HfZrO4 (Pc), P migration by the interstitial mechanism, ordered ferroelectric, charge -1 by HSE => migration barrier (along [0 0 1]) 0.61 eV
anatase titanium dioxide, Fe(i) migration, triply positive, unpaired electrons: 5 by r²SCAN => migration barrier (in all three dimensions) 0.77 eV
zinc-blende gallium phosphide, Pt(i) migration, net charge 0 by r²SCAN => migration barrier (in all three dimensions) 0.79 eV
zircon-type ZrSiO4, B(i) migration, singly negative by HSE => migration barrier (in all three dimensions) 1.27 eV